First-principles data

[r²SCAN+rVV10] C18H8BrClF2O3 in P-1: electron band mass = 1.80 mₑ
[BLYP] rhombohedral HgAl4As4Se in R3m: electron band mass = 0.11 mₑ
[DFT-PBEsol] Rb2CsNbO4 in Ama2: electron band mass = 0.55 mₑ
[r²SCAN+rVV10] Mg3In2F8 in C2/m: electron band mass = 0.90 mₑ
[AK13] triclinic CdGe2O5 in P-1: electron band mass = 0.32 mₑ
[r²SCAN+rVV10] Ba2ZnSb2 in Cmc21: electron band mass = 0.34 mₑ
[DFT-r2SCAN] orthorhombic Rb3PaO4 in Cmmm: electron band mass = 0.75 mₑ
[r²SCAN+rVV10] orthorhombic Sr3InP3 in Pnma: electron band mass = 0.37 mₑ
[DFT-r2SCAN] hexagonal LiCdAs in P6_3mc (remark: doubtful: the gap is so narrow that the bands may be inverted): electron band mass = 0.03 mₑ
[r²SCAN+rVV10] CsNpSeS in P-3m1: electron band mass = 0.34 mₑ
[r²SCAN+rVV10] HfZrSeS5 in Pm: electron band mass = 0.56 mₑ
[DFT-r2SCAN] tetragonal NaCdInF6 in P4_2nm: electron band mass = 0.53 mₑ